crystal & space group & functional & net magnetic moment [μB per formula unit] \\
\hline
C4 Ca1 N4 S4 Zn1 & #5 & r2SCAN & 0.00 \\